Computed values

lead zinc fluoride (PbZnF6) [R-3, #148] by AFQMC on cohesion (with the RPA's size correction) -> AFQMC atomization energy per atom 3.51 eV/atom, ratio of the correlation contribution to the total cohesive energy 37 %
niobium manganese silicide (NbMnSi) [P-62m, #189] by DFT (r2SCAN) -> largest site-resolved magnetic moment 2.82 Bohr magnetons, saturation magnetization 0.00 T, Fermi-level spin polarization magnitude 0.0 %, magnetic energy difference ΔE = E_other − E_FM (lowest-energy other order) -80 meV per magnetic atom
Na2FeAgAs2 [P-4m2] by r2SCAN, averaged at 300 K -> ⟨m_h*⟩ 0.38 m_0
B2PSb [P-4m2, #115], at 2 GPa by DFT (LDA) -> harmonic mean of the directional hole effective masses 0.243 m_0
lutetium scandium lead telluride (Lu3ScPb2Te2) [P4/mmm, #123] by DFT (r2SCAN) -> E_f -0.96 eV/atom
magnesium chromium oxide (MgCr2O4) [Fd-3m, #227] by r2SCAN+U, Reuss's bound at 300 K -> r2SCAN+U Reuss bulk modulus B_R at 300 K 181 GPa [expt.: bulk modulus 189 GPa (spinel)]
GeInO3 [P-31m, #162] by DFT (r2SCAN) -> m_h* along the lightest direction 0.32 m_0, largest principal effective mass of holes 2.11 m_0, density of states effective mass of holes m_dh 2.09 m_0, VB1–VB2 splitting at the VBM 1.08 eV, smallest energy separation to the next band among states near the valence band maximum 0.88 eV, splitting between the spin-up and spin-down valence band maxima 0.00 eV
manganese indium arsenide (MnInAs) [P4/nmm, #129] by DFT (r2SCAN) -> ρ_calc 5.71 g cm⁻³, energy of cohesion 3.05 eV/atom
BiCl2F2Rb [P21/m, #11] by r2SCAN+rVV10 -> E_f -2.20 eV/atom
Br3Sb [R-3, #148] by the Bethe-Salpeter equation (on r2SCAN's bands) -> BSE-calculated electron–hole binding energy of the lowest-lying spin-singlet exciton 0.477 eV, singlet–triplet energy gap ΔE_ST 452.4 meV
WIr2Cu [P4/mmm] by DFT (r2SCAN) -> bulk modulus 282 GPa
ZrNI [R-3m], temperature: 300 by r2SCAN+rVV10 -> four-phonon scattering rate of heat-carrying phonons normalized to their total rate at 300 K (Boltzmann equation, r2SCAN functional) 5 %, Λ_50 at 300 K (phonon BTE, r2SCAN) 72.1 nm